DFT results

DFT-r2SCAN gives Mg2PdZn2 [C2/c, No. 15] a quadrupole coupling size (Pd) of 52.3 MHz, a highest NQR line (Pd) of 14.3 MHz, a field gradient Vzz (Zn) of 5.70 ×10²¹ V/m², a field gradient's asymmetry (Zn) of 0.38, a quadrupole coupling size (Zn) of 16.8 MHz and a highest NQR line (Zn) of 4.91 MHz. DFT-r2SCAN predicts that LiInGe2O6 [C2/c, No. 15] has a quadrupole coupling size (In) of 80.5 MHz, a highest NQR line (In) of 12.9 MHz, a field gradient Vzz (Ge) of -6.75 ×10²¹ V/m², a field gradient's asymmetry (Ge) of 0.46, a quadrupole coupling size (Ge) of 32.0 MHz and a highest NQR line (Ge) of 5.24 MHz. DFT-r2SCAN gives Sr3AlN3 [P6_3/m, No. 176] a quadrupole coupling size (Al) of 24.6 MHz, a highest NQR line (Al) of 7.39 MHz, a field gradient Vzz (N) of -2.09 ×10²¹ V/m², a field gradient's asymmetry (N) of 0.23, a quadrupole coupling size (N) of 1.03 MHz and a highest NQR line (N) of 0.835 MHz. DFT-r2SCAN gives MgAg4Sb [C2/m, No. 12] a quadrupole coupling size (Sb) of 169 MHz and a highest NQR line (Sb) of 49.6 MHz. DFT-r2SCAN gives CaLaIn2 [P4/mmm] a quadrupole coupling size (La) of 33.5 MHz, a highest NQR line (La) of 7.17 MHz, a field gradient Vzz (In) of 4.35 ×10²¹ V/m², a field gradient's asymmetry (In) of 0.18, a quadrupole coupling size (In) of 81.2 MHz and a highest NQR line (In) of 13.5 MHz. r²SCAN+U gives InVCl2F [P4/mmm, No. 123] a quadrupole coupling size (V) of 7.85 MHz, a highest NQR line (V) of 1.68 MHz, a field gradient Vzz (Cl) of 7.30 ×10²¹ V/m², a field gradient's asymmetry (Cl) of 0.35, a quadrupole coupling size (Cl) of 14.4 MHz and a highest NQR line (Cl) of 7.36 MHz. DFT-r2SCAN gives PdCuAu2 [P4/mmm, No. 123] a quadrupole coupling size (Cu) of 3.98 MHz and a highest NQR line (Cu) of 1.99 MHz. r²SCAN+rVV10 gives Pd3PtIn2Te6 [P-3m1, No. 164] a quadrupole coupling size (In) of 47.7 MHz, a highest NQR line (In) of 7.95 MHz, a field gradient Vzz (Te) of 6.52 ×10²¹ V/m² and a field gradient's asymmetry (Te) of 0.99.